Calculated properties

monoclinic GaAl₂As₃ in Cc, No. 9, holes
functional: r²SCAN + spin-orbit coupling
peak thermoelectric power factor per relaxation time at 300 K for a thermopower magnitude of 100 μV/K or more: 8.4 ×10¹⁰ W/(m K² s)
peak thermoelectric power factor per relaxation time at 600 K for a thermopower magnitude of 100 μV/K or more: 34 ×10¹⁰ W/(m K² s)

orthorhombic SrMgSn in Pnma, No. 62, electrons
functional: HSE06 + spin-orbit coupling
peak relaxation-time-normalized power factor at 300 K: 11 ×10¹⁰ W/(m K² s)
peak relaxation-time-normalized power factor at 600 K: 33 ×10¹⁰ W/(m K² s)
peak relaxation-time-normalized power factor at 900 K: 57 ×10¹⁰ W/(m K² s)

orthorhombic Ba₃CaGe₂ in Ibam, No. 72, holes
functional: HSE06 + spin-orbit coupling
peak relaxation-time-normalized power factor at 300 K: 5.5 ×10¹⁰ W/(m K² s)
peak relaxation-time-normalized power factor at 600 K: 16 ×10¹⁰ W/(m K² s)
peak relaxation-time-normalized power factor at 900 K: 24 ×10¹⁰ W/(m K² s)

orthorhombic CdSnAsP in I2₁2₁2₁, No. 24, electrons
functional: r²SCAN + spin-orbit coupling
remark: The undoped crystal's own electrons and holes change the coefficient by 10 μV/K or more up to 10¹⁸ per cm³ at 900 K, and the second set's often at heavier doping and lower temperature too. Those values hang on the gap, and on giving electrons and holes the same relaxation time. r2SCAN usually makes a gap too narrow. HSE06 gives these bands a gap of 0.75 eV
peak relaxation-time-normalized power factor at 300 K: 0.73 ×10¹⁰ W/(m K² s)
peak relaxation-time-normalized power factor at 600 K: 2.1 ×10¹⁰ W/(m K² s)
peak relaxation-time-normalized power factor at 900 K: 5.1 ×10¹⁰ W/(m K² s)

V2O5 in Cc, holes
functional: r²SCAN + spin-orbit coupling
peak relaxation-time-normalized power factor at 300 K: 14 ×10¹⁰ W/(m K² s)
peak relaxation-time-normalized power factor at 600 K: 23 ×10¹⁰ W/(m K² s)
peak relaxation-time-normalized power factor at 900 K: 26 ×10¹⁰ W/(m K² s)

MoO3 in Pc, holes
functional: r²SCAN + spin-orbit coupling
peak relaxation-time-normalized power factor at 300 K: 29 ×10¹⁰ W/(m K² s)
peak relaxation-time-normalized power factor at 600 K: 59 ×10¹⁰ W/(m K² s)
peak relaxation-time-normalized power factor at 900 K: 74 ×10¹⁰ W/(m K² s)

monoclinic AsSe₂ in C2, No. 5, electrons
functional: HSE06 + spin-orbit coupling
peak relaxation-time-normalized power factor at 300 K: 11 ×10¹⁰ W/(m K² s)
peak relaxation-time-normalized power factor at 600 K: 29 ×10¹⁰ W/(m K² s)
peak relaxation-time-normalized power factor at 900 K: 42 ×10¹⁰ W/(m K² s)

orthorhombic BaAu₂SiS₄ in I222, No. 23, electrons
functional: r²SCAN + spin-orbit coupling
peak thermoelectric power factor per relaxation time at 600 K for a thermopower magnitude of 100 μV/K or more: 6.7 ×10¹⁰ W/(m K² s)
peak thermoelectric power factor per relaxation time at 900 K for a thermopower magnitude of 100 μV/K or more: 14 ×10¹⁰ W/(m K² s)

h-BN in P63/mmc, electrons
functional: HSE06 + spin-orbit coupling
peak relaxation-time-normalized power factor at 300 K: 24 ×10¹⁰ W/(m K² s)
peak relaxation-time-normalized power factor at 600 K: 66 ×10¹⁰ W/(m K² s)
peak relaxation-time-normalized power factor at 900 K: 120 ×10¹⁰ W/(m K² s)

monoclinic Y₂ZnPtO₆ in P2₁/c, No. 14, electrons
functional: HSE06 + spin-orbit coupling
peak relaxation-time-normalized power factor at 300 K: 11 ×10¹⁰ W/(m K² s)
peak relaxation-time-normalized power factor at 600 K: 29 ×10¹⁰ W/(m K² s)
peak relaxation-time-normalized power factor at 900 K: 41 ×10¹⁰ W/(m K² s)

rhombohedral NaSmS₂ in R3̄m, No. 166, electrons
functional: r²SCAN + spin-orbit coupling
peak relaxation-time-normalized power factor at 300 K: 12 ×10¹⁰ W/(m K² s)
peak relaxation-time-normalized power factor at 600 K: 33 ×10¹⁰ W/(m K² s)
peak relaxation-time-normalized power factor at 900 K: 60 ×10¹⁰ W/(m K² s)

K4BeP2 in R-3m, holes
functional: r²SCAN + spin-orbit coupling
peak relaxation-time-normalized power factor at 300 K: 17 ×10¹⁰ W/(m K² s)
peak relaxation-time-normalized power factor at 600 K: 19 ×10¹⁰ W/(m K² s)
peak relaxation-time-normalized power factor at 900 K: 18 ×10¹⁰ W/(m K² s)

cubic Ga₄AsP₃ in P4̄3m, No. 215, holes
functional: r²SCAN + spin-orbit coupling
peak relaxation-time-normalized power factor at 300 K: 12 ×10¹⁰ W/(m K² s)
peak relaxation-time-normalized power factor at 600 K: 39 ×10¹⁰ W/(m K² s)
peak relaxation-time-normalized power factor at 900 K: 74 ×10¹⁰ W/(m K² s)

ZnGa2Te2S2 in P1, electrons
functional: HSE06 + spin-orbit coupling
peak thermoelectric power factor per relaxation time at 300 K for a thermopower magnitude of 100 μV/K or more: 6.9 ×10¹⁰ W/(m K² s)
peak thermoelectric power factor per relaxation time at 600 K for a thermopower magnitude of 100 μV/K or more: 32 ×10¹⁰ W/(m K² s)

Ta2Co2AlSb in I-42d, holes
functional: HSE06 + spin-orbit coupling
peak thermoelectric power factor per relaxation time at 300 K for a thermopower magnitude of 100 μV/K or more: 9.9 ×10¹⁰ W/(m K² s)

MgCdSe2 in Pmc21, electrons
functional: r²SCAN + spin-orbit coupling
peak relaxation-time-normalized power factor at 300 K: 1.7 ×10¹⁰ W/(m K² s)
peak relaxation-time-normalized power factor at 600 K: 4.6 ×10¹⁰ W/(m K² s)
peak relaxation-time-normalized power factor at 900 K: 8.3 ×10¹⁰ W/(m K² s)